Computed values

Task: estimate the r²SCAN+rVV10 with HSE06 band edges result for a GaO2H(100)/MgS(100) stack.
Answer: valence band discontinuity ΔE_v (positive if higher in GaO2H) -2.31 eV and conduction band discontinuity ΔE_c (positive if higher in GaO2H) -0.62 eV

Task: estimate the r2SCAN result for Al3Cu3Ni2 (P-62m).
Answer: minimum nickel–aluminum bond distance d_min 2.40 Å and nearest-neighbour spacing d(Cu–Cu) 2.57 Å

Task: estimate the r²SCAN+rVV10 result for Zr2Te4O11Br2 (P-1).
Answer: hole mass m_h at 27 degrees from [111] 0.47 m0, hole mass m_h at 19 degrees from [01−1] 1.1 m0 and hole mass m_h at 5 degrees from [1−1−1] 1.4 m0

Task: estimate the r2SCAN result for BeGeAsP (I212121).
Answer: rms deviation of arsenic atoms from their equilibrium positions along one axis at 0 K 3.9 pm and rms deviation of arsenic atoms from their equilibrium positions along one axis at room temperature 7.4 pm

Task: estimate the r²SCAN with spin–orbit coupling result for HgCu2SiTe3S (Cm) (remark: The undoped crystal's own electrons and holes change the coefficient by 10 μV/K or more up to 10¹⁸ per cm³ at 300 K, up to 10¹⁹ at 600 K and up to 10²⁰ at 900 K, and the second set's often at heavier doping and lower temperature too. Those values, of which some even have their sign reversed, hang on the gap, and on giving electrons and holes the same relaxation time. r2SCAN usually makes a gap too narrow. HSE06 gives these bands a gap of 0.70 eV).
Answer: intrinsic S at room temperature -85 μV/K, intrinsic S at 600 K -75 μV/K and intrinsic S at 900 K -74 μV/K

Q: What does r2SCAN give for La2Pt3Ga2 (Cmcm)?
A: The reflectance (λ = 450 nm) is 46 %, the reflectance (λ = 550 nm) is 41 %, the reflectance (λ = 633 nm) is 50 % and the reflectance (λ = 650 nm) is 50 %.

Task: estimate the HSE06 with spin–orbit coupling result for electrons in the conduction band of Ca4AsNSe (I4mm).
Answer: Seebeck coefficient α for a doping density of 1e+18/cm³ at room temperature -385 μV/K, Seebeck coefficient α for a doping density of 1e+19/cm³ at room temperature -197 μV/K and Seebeck coefficient α for a doping density of 1e+20/cm³ at room temperature -62 μV/K

Task: estimate the r²SCAN+rVV10 result for La4SnSb2 (I-42d).
Answer: wavelength at the reflectance minimum 650 nm and reflectance at the dip minimum 33 %

Task: estimate the r²SCAN with HSE06 band edges result for a Sr vacancy defect in TaInSr2O6 (I4/m) (remark: The perfect crystal gains by a distortion that a defect or a carrier set off in another calculation, so it is probably unstable at 0 K, and these numbers are for the undistorted form).
Answer: E_ZPL (electron capture, initial charge -1) 4.63 eV, reorganization energy for electron capture by the q = -1 defect 1.26 eV, avg. phonon energy (e⁻ capture at q = -1) 51 meV, lower bound on the Huang–Rhys factor S for electron capture in charge state -1 24.6, classical barrier for nonradiative electron capture in the -1 charge state 2.27 eV and emission peak energy for radiative electron capture in charge state -1 3.38 eV

Task: estimate the r2SCAN result for NiFeLaSi2 (I-4m2).
Answer: principal component of the electric field gradient at the nickel site -0.13 ×10²¹ V/m², asymmetry parameter of the electric field gradient at Ni 0.58, magnitude of the Ni quadrupole coupling constant 0.504 MHz, Ni NQR frequency ν_NQR (highest line) 0.266 MHz, principal component of the electric field gradient at the silicon site 3.54 ×10²¹ V/m² and asymmetry parameter of the electric field gradient at Si 0.51

Task: estimate the r2SCAN result for the 193Ir Mössbauer parameters of Zn9Ir2La3 (Immm).
Answer: δ_IS (Ir, rel. to Ir metal) 0.22 mm/s

Q: What does r²SCAN+rVV10 and r²SCAN give for Sn4TeS3 (Pm) (remark: signs depend on the cell's orientation)?
A: The piezoelectric matrix element d31 (strain-charge form) is 8.2 pC/N, the piezoelectric matrix element d32 (strain-charge form) is 0.5 pC/N, the piezoelectric matrix element d33 (strain-charge form) is -18.0 pC/N and the piezoelectric matrix element d35 (strain-charge form) is 12.8 pC/N.

Task: estimate the r²SCAN+rVV10 result for VSBr (P21/m).
Answer: formation energy from the elements -1.21 eV atom⁻¹

Q: What does r2SCAN give for WNi4 on AlGaN2(10-10)?
A: The interface energy per unit area is 2.12 J/m2.

Q: What does r²SCAN+rVV10 give for RhOF (Pmmn)?
A: The mean on-site force constant Φ_ii of Rh is 496 N/m, the mean on-site force constant Φ_ii of O is 277 N/m and the mean on-site force constant Φ_ii of F is 154 N/m.

Task: estimate the r2SCAN result for Au9Ag2Cu (P4/mmm).
Answer: mean ε2 over 800–2500 nm (interband only, no Drude term) 11

Task: estimate the PBEsol result for PdRb2F3Cl (Amm2) (in the K2PdF3Cl lattice).
Answer: lowest optical phonon frequency at Γ (imaginary shown as negative) 83.39 cm-1, orientationally averaged electronic relative permittivity ε_r,∞ 2.789 and n_∞ (orientational average) 1.670

Q: What does r2SCAN give for Mn2Ti6Hf (C2/m)?
A: The Im ε_inter at ħω = 3 eV is 22 and the Im ε_inter at ħω = 5 eV is 8.9.

Task: estimate the r²SCAN+U result for the (100) surface of MnSnO4 (I41md).
Answer: valence band maximum below the vacuum level 7.22 eV

Task: estimate the r²SCAN with HSE06 band edges result for a Se atom occupying an As lattice site in zinc-blende GaAs (Δμ at the growth limit of lowest defect ΔH_f) (remark: further charges may be stable).
Answer: E_form (E_F at midgap) 0.38 eV

Q: What does r2SCAN give for AuIrMg2 (P4/mmm)?
A: The real permittivity ε′ at 633 nm is -5.3 and the imaginary part of the dielectric constant at a wavelength of 633 nm is 17.

Q: What does r²SCAN+rVV10 give for CrMgO4 (Cmcm)?
A: The particle elongation (Gibbs–Wulff construction) is 1.14, the ECS flatness is 1.36, the largest {hkl} Wulff area fraction is 39 %, the area-weighted mean surface energy from the Wulff construction is 0.76 J/m2, the formation energy at a particle size of 5 nm is -2.237 eV atom⁻¹ and the sphericity of the equilibrium crystal shape is 0.91.

Q: What does r2SCAN give for SnIrCa4 (C2/c)?
A: The Ca 3d projected DOS at the Fermi level (states/eV per Ca atom) is 0.39, the Ir 5d projected DOS at the Fermi level (states/eV per Ir atom) is 0.23, the Sn 5s projected DOS at the Fermi level (states/eV per Sn atom) is 0.031 and the Sn 5p projected DOS at the Fermi level (states/eV per Sn atom) is 0.60.

Q: What does r²SCAN+rVV10 give for CsLiSrCl4 (P21/m)?
A: The ΔE(VB1–VB2) is 0.02 eV.